We ran r2SCAN+rVV10 on Ba₃Pd₄Sb₄ (space group C2/m) and found that its average Bader charge of Ba is 1.30 e, its average Bader charge of Pd is -0.64 e and its average Bader charge of Sb is -0.34 e.
When CsScThSe5 (space group Cmcm) is calculated with r2SCAN+rVV10, the average Bader charge of Cs is 0.80 e, the average Bader charge of Sc is 1.82 e, the average Bader charge of Th is 2.20 e and the average Bader charge of Se is -0.96 e.
We ran DFT (r2SCAN) on Sc₃Au₂Sn₃ (space group P-62m) and found that its average Bader charge of Sc is 1.54 e, its average Bader charge of Au is -1.53 e and its average Bader charge of Sn is -0.52 e.
We ran DFT (r2SCAN) on Sr₂Zn₂O₂SeS (space group P3m1) and found that its average Bader charge of Sr is 1.57 e, its average Bader charge of Zn is 0.98 e, its average Bader charge of O is -1.42 e, its average Bader charge of Se is -1.08 e and its average Bader charge of S is -1.18 e.
We ran DFT (r2SCAN) on Cu3Ag5 (space group P4mm) and found that its average Bader charge of Cu is 0.07 e and its average Bader charge of Ag is -0.04 e.
We ran DFT (r2SCAN) on Ca₈Rh₂Sn (space group C2/m) and found that its average Bader charge of Ca is 1.16 e, its average Bader charge of Rh is -3.29 e and its average Bader charge of Sn is -2.71 e.
We ran r2SCAN+U on Cd₂PdNpO₆ (space group C2/m) and found that its average Bader charge of Cd is 1.34 e, its average Bader charge of Pd is 0.95 e, its average Bader charge of Np is 2.82 e and its average Bader charge of O is -1.07 e.
When LiSrRhH6 (space group F-43m) is calculated with DFT (r2SCAN), the average Bader charge of Li is 0.92 e, the average Bader charge of Sr is 1.53 e, the average Bader charge of Rh is -0.01 e and the average Bader charge of H is -0.41 e.